First-principles data

At the r2SCAN meta-GGA level, the (11-20) surface of SrMgNiGa in R3m (4.2 Å film) shows a work function of 3.27 eV.
According to r2SCAN meta-GGA, the (101) surface of Zr8Si in I4/mmm (ending in half a plane of Zr over 3 Zr) has a work function of 3.68 eV.
At the r2SCAN+rVV10 level, the In2NiTb (010) surface in Cmcm, #63 (non-spin-polarized) shows a work function of 3.33 eV.
According to r2SCAN meta-GGA, the Nb4TiTe2S6 (01-2) surface in P-1, #2 has a work function of 5.11 eV.
At the r2SCAN meta-GGA level, the CuPrSb2 (001) surface in P4/nmm, #129 (terminated by a half layer of Sb over Pr) shows a work function of 4.87 eV.
According to r2SCAN meta-GGA, the Ni5Sc (10-11) surface in P6/mmm, #191 (terminated by a half layer of Ni over Ni and Ni) has a work function of 4.29 eV.
According to r2SCAN meta-GGA, the Cu2Pt2Mn4N (112) surface in P4/mmm, #123 has a work function of 4.79 eV.
At the r2SCAN meta-GGA level, the Mn2ScBC (100) surface in Cmcm, #63 shows a work function of 3.81 eV.
At the HSE06 hybrid DFT level, the (110) surface of Ba3Mg4La in P4/mmm (11.7 Å film) shows a work function of 2.52 eV.
At the r2SCAN meta-GGA level, the (001) surface of Mn3Pt in I4/mmm (ending in 2 Mn over MnPt) shows a work function of 3.97 eV.
According to r2SCAN meta-GGA, the Ta2ZrC2 (01-18) surface in R-3m, #166 has a work function of 3.53 eV.
According to r2SCAN meta-GGA, the Pd4P (010) surface in Cmmm, #65 has a work function of 4.98 eV.
According to GGA-PBEsol, the (110) surface of TaNbCrRu in P4mm (10.9 Å film) has a work function of 4.64 eV.
At the r2SCAN meta-GGA level, the (10-1) surface of Ti4TaIr in C2/m shows a work function of 3.50 eV.
According to r2SCAN meta-GGA, the (110) surface of BaPd2P4 in I4/mmm (ending in half a plane of Ba over 2 P) has a work function of 3.01 eV.
According to GGA-PBEsol, the AlZn3La (100) surface in I4mm, #107 (8.6-Å-thick slab) has a work function of 3.66 eV.